* Hf12InAl3 in P4/mmm: DFT (r2SCAN) Fermi-level density of states g(EF) in the presence of SOC 0.80 per eV per atom
* NaCl-type PaC: DFT (r2SCAN) Fermi-level density of states g(EF) in the presence of SOC 0.81 per eV per atom
* LaSc2NiRh2Sn3 in Amm2: DFT (r2SCAN) Fermi-level density of states g(EF) in the presence of SOC 0.45 per eV per atom
* Ba4SiSeI2 in P2/m: r2SCAN+rVV10 Fermi-level density of states g(EF) in the presence of SOC 0.05 per eV per atom
* SrTaTeO6 in P-31c: DFT (r2SCAN) Fermi-level density of states g(EF) in the presence of SOC 0.40 per eV per atom
* Ba2ZnBi6 in C2/m: r2SCAN+rVV10 Fermi-level density of states g(EF) in the presence of SOC 0.46 per eV per atom
* La2In3Bi3 in Pmmm: r2SCAN+rVV10 Fermi-level density of states g(EF) in the presence of SOC 0.46 per eV per atom
* InSb2Te4 in R-3m: r2SCAN+rVV10 Fermi-level density of states g(EF) in the presence of SOC 0.46 per eV per atom
* Y2Fe2Ir3B4 in Fmmm: DFT (r2SCAN) Fermi-level density of states g(EF) in the presence of SOC 0.37 per eV per atom, E_coh with spin-orbit coupling 6.20 eV/atom
* Ba3SrLa2Te6 in C2/m: r2SCAN+rVV10 Fermi-level density of states g(EF) in the presence of SOC 0.40 per eV per atom
* MnPd3Au2 in Cmmm: DFT (r2SCAN) Fermi-level density of states g(EF) in the presence of SOC 0.33 per eV per atom
* CaNi2Sb2 in C2/m: DFT (r2SCAN) Fermi-level density of states g(EF) in the presence of SOC 0.47 per eV per atom